We ran DFT-r2SCAN on the (11-20) surface of WCrSi4 in P6422 (no spin) and found that its surface energy σ is 2.2 J m⁻². When La3Au4Si4 in Immm is calculated with DFT-r2SCAN, the unscreened Drude ħω_p is 2.59 eV, the minimum Drude plasma frequency over polarization directions is 1.81 eV, the first (lowest) plasmon energy is 13.62 eV, the fraction of incident sunlight absorbed by an opaque specimen is 47 %, the visible light transmittance of a 10 nm film is 22 % and the width of the hyperbolic frequency range is 0.00 eV. We ran DFT-HSE06 on TiWFe2Os2Al2 in I-42d and found that its theoretical direct band gap is 0.61 eV and its theoretical fundamental gap including spin–orbit effects is 0.59 eV. When amorphous Al67Ta26Si7 oxide is calculated with DFT-r2SCAN (remark: a learned potential made the glass), the ΔE_form is -3.049 eV/atom. When p-type conduction in MgHg2S3 (magnesium mercury sulfide) in Cmc2_1 is calculated with r²SCAN+SOC (remark: The undoped crystal's own electrons and holes change the coefficient by 10 μV/K or more up to 10¹⁸ per cm³ at 900 K, and the second set's often at heavier doping and lower temperature too. Those values hang on the gap, and on giving electrons and holes the same relaxation time. r2SCAN usually makes a gap too narrow. HSE06 gives these bands a gap of 1.74 eV), the Seebeck coefficient (1e+18 cm⁻³ doping, 900 K) is 727 μV K⁻¹, the Seebeck coefficient (1e+19 cm⁻³ doping, 900 K) is 546 μV K⁻¹, the Seebeck coefficient (1e+20 cm⁻³ doping, 900 K) is 350 μV K⁻¹ and the Seebeck coefficient (1e+21 cm⁻³ doping, 900 K) is 167 μV K⁻¹. When trigonal silver dicyanamide (AgC2N3) ([1-100] axis strained by +3%, remaining dimensions unchanged) is calculated with DFT-PBEsol, the mean electronic dielectric constant ε∞ is 3.905 and the directionally averaged long-wavelength refractive index is 1.976. When Cs2Te5 (cesium telluride) in Cmcm (at a temperature of 300 K) is calculated with r²SCAN+rVV10, the κL ∥ a (within one 100 nm grain) is 0.51 W/mK, the lattice contribution to the thermal conductivity along b within one grain of size 100 nm is 0.39 W/mK and the phonon thermal conductivity in the c direction inside one 100 nm grain is 0.77 W/mK. When LaGdIr2P2O2 in P4mm is calculated with DFT-HSE06, the theoretical bandgap is 0.0 eV. We ran r²SCAN+rVV10 on C10H10F2O6 in P-1 and found that its n-type DOS effective mass is 13 m₀, its effective density of states in the conduction band at 300 K is 1.1e+21 cm⁻³, its energy separation to the next conduction band is 0.00 eV, its hole effective mass mp* is 7.5 m₀, its m*_DOS,h is 7.7 m₀ and its effective density of states in the valence band at 300 K is 5.3e+20 cm⁻³. We ran DFT-HSE06 on a (001) film of Sr2Sn (about 10 Å thick, with Eu for the outermost Sr) and found that its magnetic moment per atom is 1.2 Bohr magnetons per atom. When HfPdZn2 intermetallic in F-43m is calculated with DFT-r2SCAN, the electronic DOS at the Fermi energy is 0.37 per eV per atom. When Tl2Pu2TeSe6 in C2/m is calculated with r²SCAN+rVV10, the μ_0M_s is 0.34 T. We ran DFT-r2SCAN on Zr2Sb (zirconium antimonide) in I4/mmm and found that its pressure derivative of the highest mode frequency is 2.5 cm-1/GPa, its mode Grüneisen parameter γ(ω_max) is 1.09, its minimum mode Grüneisen parameter for frequencies at or above 50 cm-1 is 1.09 and its bulk modulus B is 113 GPa. When Sr17Ta10S42 (strontium tantalum sulfide) in P1 is calculated with r²SCAN+rVV10, the heat of formation is -1.8 eV/atom. We ran r²SCAN+rVV10 on Cs2ThS3 (cesium thorium sulfide) in C2/m and found that its heat of formation is -1.9 eV/atom. When AlInP2(112) [P-4m2] [zincblende (110)] on an YNiSb(110) [F-43m] substrate is calculated with r²SCAN+rVV10, the ideal work of separation (W_sep) is 1.52 J m⁻², the shortest nearest-neighbor distance across the interface is 2.29 angstrom and the potential step due to the interface dipole is 0.98 eV. We ran DFT-PBEsol on Pt4Zn3Al intermetallic in I4/mmm and found that its volume is 14 A^3/atom. When Mg3Nb2O8 (magnesium niobium oxide) in C2/m is calculated with DFT-r2SCAN, the shear modulus G is 56.9 GPa, the elastic modulus is 147 GPa, the Poisson's ratio ν is 0.29, the crystallographic density Dx is 4.19 g/cm3, the bulk modulus of elasticity is 115 GPa and the universal anisotropy index A^U is 0.83. When Cu3MnSe2S2 in Cmm2 is calculated with DFT-r2SCAN, the volume is 21 A^3/atom. We ran DFT-r2SCAN on Sc7Rh3 intermetallic in P6_3mc and found that its volume is 21 A^3/atom. When ZnFeIrO6 in P-31c is calculated with r²SCAN+U, the shear modulus G is 57.0 GPa, the elastic modulus is 150 GPa, the Poisson's ratio ν is 0.32, the crystallographic density Dx is 7.11 g/cm3, the bulk modulus of elasticity is 131 GPa and the universal anisotropy index A^U is 0.52. When Ba6IrAg2Au intermetallic in P2_1/c is calculated with DFT-r2SCAN, the mean Bader atomic volume of barium is 36.6 Å3, the mean Bader atomic volume of iridium is 42.6 Å3, the mean Bader atomic volume of silver is 52.3 Å3 and the mean Bader atomic volume of gold is 45.8 Å3. When SnSc4Te7 (tin scandium telluride) in P-3m1 is calculated with rVV10, the theoretical lowest direct bandgap is 0.729 eV. We ran DFT-r2SCAN on HfIr7 intermetallic in Fm-3m and found that its Re εr at 633 nm wavelength is -13 and its absorptive part ε2 of the complex permittivity for 633 nm light is 31.